Calculated properties

crystal & symmetry & functional & result \\
\hline
GaAlP2 & R-3m, no. 166 & GFN1-xTB (tight binding) & unit cell volume (hexagonal axes, 24 atoms) 554.2 Å³ \\
copper(I) telluride & P6_3/mmc, no. 194 & HSE06 & cell volume V 119.7 Å³; number of formula units Z 2; volume per atom 19.95 Å³ \\
Ag8CuHg4Ge3O16 & P1, no. 1 & r²SCAN & cell volume (Z = 1) 459.2 Å³ \\
GeSiCSn & I2_12_12_1, no. 24 & HSE06 & cell volume V 284.6 Å³; number of atoms in the cell 16 \\
ZrTa3C4 & R-3m, no. 166 & r²SCAN & cell volume (hexagonal axes, Z = 3) 277.2 Å³ \\
BaIn2S2Se2 & Cccm, no. 66 & PET-OMAD-S (machine-learned potential) & unit-cell volume 817.0 Å³; number of atoms in the cell 28 \\
titanium dioxide & Pnma, no. 62 & PBEsol & unit cell volume 197.6 Å³; number of atoms in the cell 12; volume per atom 16.46 Å³ \\
Cd5S4Te & R3m, no. 160 & Stillinger-Weber (force field) & volume of the conventional unit cell (hexagonal axes) 793.8 Å³; number of atoms in the cell 30 \\
AgSbS & Pnma, no. 62 & r²SCAN & unit cell volume 326.0 Å³; number of atoms in the cell 12 \\
Ho2NiIn3 & P6_3/mmc, no. 194 & PBE & unit cell volume 268.8 Å³; number of atoms in the cell 12 \\
BaMgGa3 & I-4m2, no. 119 & r2SCAN+rVV10 & unit-cell volume 233.2 Å³; number of formula units Z 2; volume per atom 23.32 Å³ \\
gallium nitride & P6_3/mmc, no. 194 & GFN1-xTB (tight binding) & cell volume V 45.25 Å³; number of formula units Z 2 \\
Cs2LaTh5O11N & P-3m1 & HSE06 & conventional cell volume (Z = 2) 696.4 Å³ \\
Ca2CuGa3 & Pmm2, no. 25 & r²SCAN & conventional cell volume (6 atoms) 126.1 Å³ \\
Pt5AlSb & P4/mmm & r²SCAN & conventional cell volume (7 atoms) 114.5 Å³ \\
CaNbRh2 & P4/mmm, no. 123 & PBEsol & volume of the unit cell 71.37 Å³; number of formula units Z 1; volume per atom 17.84 Å³ \\